At the r²SCAN level, orthorhombic O4PtSn (Cmmm, No. 65) shows a formation energy of -1.22 eV per atom.

According to r²SCAN, Sr2Ni2Ag (Immm) has a formation energy of 0.00 eV per atom.

At the SevenNet-l3i5+D3(BJ) (machine-learned potential) level, tetragonal ordered CsSrP0.5As0.5 (P4mm, No. 99) shows a formation energy of -0.79 eV per atom.

According to LDA, hexagonal BaPPd (P6_3/mmc, No. 194) has a formation energy of -0.99 eV per atom.

According to r²SCAN+U+rVV10, orthorhombic Cl4CsFe (Pnma, No. 62) has a formation energy of -1.54 eV per atom.

At the r²SCAN level, Na2SrHgF8 (P2/m) shows a formation energy of -2.46 eV per atom.

At the r²SCAN+rVV10 level, orthorhombic Al2Ca5Sb6 (Pbam, No. 55) shows a formation energy of -0.95 eV per atom.

According to PET-OMat-S+D3(BJ) (machine-learned potential), trigonal Ga3PSb2 (P3m1, No. 156) has a formation energy of -0.12 eV per atom.

According to r²SCAN+rVV10, rhombohedral Bi6MnSe10 (R-3m, No. 166) has a formation energy of -0.49 eV per atom.

At the PET-MAD-S 1.6 (machine-learned potential) level, HfZrCN (I41md) shows a formation energy of -1.59 eV per atom.

At the r²SCAN+rVV10 level, trigonal Cl6NpSnTl (P-31c, No. 163) shows a formation energy of -1.72 eV per atom.

According to PBEsol, trigonal ordered BaAl1.5In0.5O4 (P3, No. 143) has a formation energy of -2.74 eV per atom.

According to r²SCAN, orthorhombic Mg2Te3Zn (Cmc2_1, No. 36) has a formation energy of -0.88 eV per atom.

According to PET-OMat-S (machine-learned potential), Mg2Hf2Nb (I4/mmm) (remark: doubtful: it relaxed to a cell whose proportions differ from the given one's by over 8%) has a formation energy of 0.09 eV per atom.

At the r²SCAN level, monoclinic Ir2Mg8Ni (C2/m, No. 12) shows a formation energy of -0.22 eV per atom.

According to r²SCAN, Sr2In5Al3 (P-4m2) has a formation energy of -0.34 eV per atom.

At the revTPSS level, tetragonal Al4GaPdSc (P4/mmm, No. 123) shows a formation energy of -0.51 eV per atom.

According to r²SCAN, orthorhombic O3SrZn2 (Immm, No. 71) has a formation energy of -2.06 eV per atom.

According to MACE-MPA-0 (machine-learned potential), tetragonal Al5Rh3Ru2 (P4/mmm, No. 123) has a formation energy of -0.96 eV per atom.

At the r²SCAN level, tetragonal CuTh2 (I4/mcm, No. 140) shows a formation energy of -0.08 eV per atom.

At the r²SCAN level, orthorhombic Ga4N6Zn3 (Pnnm, No. 58) shows a formation energy of -0.35 eV per atom.

At the r²SCAN level, orthorhombic Fe14GaGe (Cmmm, No. 65) shows a formation energy of -0.04 eV per atom.

At the r²SCAN level, tetragonal BiPd2Sc2 (P4/mbm, No. 127) shows a formation energy of -0.82 eV per atom.

At the HSE06 level, orthorhombic Au6GaSiSr4 (Fmm2, No. 42) shows a formation energy of -0.66 eV per atom.

At the SOGGA level, monoclinic Ba2O5W (C2/c, No. 15) (remark: doubtful: it includes the strain energy of another functional's geometry) shows a formation energy of -2.67 eV per atom.

According to r²SCAN+rVV10, monoclinic InNa5S4 (P2_1/m, No. 11) has a formation energy of -1.23 eV per atom.

According to r²SCAN+rVV10, C5H6Br2S5 (P-1) has a formation energy of 0.01 eV per atom.

According to r²SCAN, tetragonal BeGa2P4Sn (I-4, No. 82) has a formation energy of -0.41 eV per atom.

At the r²SCAN+rVV10 level, tetragonal AgMoRbS4 (I-4, No. 82) shows a formation energy of -0.75 eV per atom.

According to r²SCAN, orthorhombic Ho3S4 (Cmmm, No. 65) has a formation energy of -2.38 eV per atom.

At the r²SCAN+rVV10 level, orthorhombic F5GaMg (C222_1, No. 20) shows a formation energy of -3.33 eV per atom.

According to TM, tetragonal GeLaPRu2 (I4mm, No. 107) has a formation energy of -0.94 eV per atom.